Simulation summary

Within TM, Hf3C2 in P-3m1, No. 164 is found to have a volume of the unit cell of 72.96 Å³ and a number of atoms in the cell of 5. Within HSE06, Pb5CdSeTe5 in P3m1, No. 156 is found to have a volume of the unit cell of 390.6 Å³ and a number of atoms in the cell of 12. Within r2SCAN, Nb5Bi in Cmmm, No. 65 is found to have a volume of the unit cell (12 atoms) of 227.8 Å³. YAuAl in Pnma, No. 62 was studied in r2SCAN, where its volume of the unit cell (Z = 4) equals 248.5 Å³. Within PBEsol+U, Au2ZnSiS2Se2 in C2, No. 5 is found to have a volume of the unit cell of 342.2 Å³ and a number of formula units Z of 2. Within r2SCAN, KB5C in P4mm, No. 99 is found to have a volume of the unit cell (Z = 1) of 70.00 Å³ and a volume per atom of 10.00 Å³. cubic PrO2 was studied in PBEsol, where its volume of the unit cell equals 153.7 Å³ and its number of formula units Z equals 4. Within PET-OMat-S (machine-learned potential), LaPtSb in F-43m, No. 216 is found to have a volume of the unit cell (12 atoms) of 323.1 Å³ and a volume per atom of 26.92 Å³. CdPtUO6 in P-31c was studied in r2SCAN, where its volume of the unit cell equals 241.2 Å³ and its number of formula units Z equals 2. Within PBE, Zn2SeS in P-4m2, No. 115 is found to have a volume of the unit cell of 87.37 Å³, a number of formula units Z of 1 and a volume per atom of 21.84 Å³. Tb2FeCo2 in Cmce was studied in r2SCAN, where its volume of the unit cell equals 359.4 Å³, its number of formula units Z equals 4 and its volume per atom equals 17.97 Å³. Cd3AlO4 in I-42m was studied in r2SCAN, where its volume of the unit cell (16 atoms) equals 233.6 Å³. Sc4C2F in R-3m, No. 166 was studied in r2SCAN, where its volume of the unit cell (hexagonal axes) equals 315.8 Å³ and its number of formula units Z equals 3. Within rigid-ion Morse (force field), ZrO2 in Pbcn, No. 60 is found to have a volume of the unit cell of 151.6 Å³ and a number of atoms in the cell of 12. Within PBE, FeVO4 in Cmcm, No. 63 is found to have a volume of the unit cell of 295.4 Å³ and a number of atoms in the cell of 24. Within MACE-MPA-0 (machine-learned potential), La3Pt2Cu4 in C2/m is found to have a volume of the unit cell of 387.8 Å³, a number of formula units Z of 2 and a volume per atom of 21.54 Å³. cubic PbTiO3 was studied in LDA, where its volume of the unit cell equals 58.78 Å³, its number of atoms in the cell equals 5 and its volume per atom equals 11.76 Å³. Within r²SCAN+U+rVV10, CuGa2(SeO3)4 in P21/c is found to have a volume of the unit cell of 1023 Å³ and a number of atoms in the cell of 76. Within r²SCAN+rVV10, RbF in P63/mmc is found to have a volume of the unit cell of 173.5 Å³ and a number of formula units Z of 4. Within r2SCAN, LuNi2B2C in I4/mmm is found to have a volume of the unit cell (12 atoms) of 125.1 Å³. Within r2SCAN, Sc4Ni2C5 in Pmm2, No. 25 is found to have a volume of the unit cell (Z = 1) of 129.8 Å³ and a volume per atom of 11.80 Å³. Within LDA, Nb6Zn7 in R-3m, No. 166 is found to have a volume of the unit cell (hexagonal axes, 39 atoms) of 574.8 Å³ and a volume per atom of 14.74 Å³. BaAu2 in Cmmm, No. 65 was studied in r²SCAN+SOC, where its volume of the unit cell equals 169.4 Å³, its number of formula units Z equals 2 and its volume per atom equals 28.23 Å³. Within PBEsol, PtCoGe in P3m1 is found to have a volume of the unit cell (6 atoms) of 80.59 Å³ and a volume per atom of 13.43 Å³.